compound	symmetry	theory	potassium electric field gradient (V_zz) [×10²¹ V/m²]	K quadrupolar asymmetry parameter η_Q	magnitude of the K quadrupole coupling constant [MHz]	highest-frequency K NQR line [MHz]	cadmium electric field gradient (V_zz) [×10²¹ V/m²]	Cd quadrupolar asymmetry parameter η_Q
Zn2CdK2Te4	#12	r2SCAN+rVV10	-0.27	0.81	0.391	0.216	15.0	0.04